formula; symmetry; system; method; remark; calculated electronic band gap Eg with SOC included [eV]
ThAsTe; P4/nmm; -; r2SCAN+rVV10; -; 0.00
AgAu₆Sb; Fmmm, #69; -; HSE06; -; 0.00
Y₂.₁₆₇In₃.₈₃₃WO₁₂; R-3, #148; randomly mixed alloy; HSE06; -; 4.13
TbIr₃B₂; P6/mmm, #191; -; r2SCAN; 4f levels left out; 0.00
AlTa7N8; Fm-3m; -; HSE06; -; 0.00
Ti₂PtN; R-3m, #166; -; r2SCAN; -; 0.00
Dy6FeTe2; P-62m; -; r2SCAN+rVV10; 4f levels left out; 0.00
Ba₆AgAu₂P; R3, #146; -; r2SCAN; -; 0.00